With PET-OMat-S+D3(BJ) (machine-learned potential), we obtain for CuIn2SbSe2 (space group I-4m2, no. 119) a volume of the conventional unit cell of 331.9 Å³ and a number of formula units Z of 2.
Calculations on Ba2ZnF6 (space group P21/c) with DFT-r2SCAN yield a volume of the conventional unit cell (Z = 2) of 306.9 Å³.
With MACE-MPA-0 (machine-learned potential), we obtain for TiWNbC3 (space group P3m1) a volume of the conventional unit cell of 63.68 Å³, a number of formula units Z of 1 and a volume per atom of 10.61 Å³.
Calculations on ordered Sc0.5Al0.5N (space group R3m, no. 160) with DFT-PBEsol yield a volume of the conventional unit cell (hexagonal axes, 12 atoms) of 148.3 Å³.
Calculations on V6AlSb (space group Pm-3, no. 200) with DFT-PBEsol yield a volume of the conventional unit cell of 111.8 Å³, a number of formula units Z of 1 and a volume per atom of 13.98 Å³.
With DFT-PBEsol, we obtain for potassium nitrite (space group P21/c, no. 14) a volume of the conventional unit cell of 287.8 Å³ and a number of formula units Z of 4.
Calculations on BaPI (space group Cc, no. 9) with PET-OMAD-S (machine-learned potential) yield a volume of the conventional unit cell of 411.9 Å³ and a number of formula units Z of 4.
With r²SCAN+U, we obtain for LaNiInRuO6 (space group P-1, no. 2) a volume of the conventional unit cell (40 atoms) of 468.8 Å³ and a volume per atom of 11.72 Å³.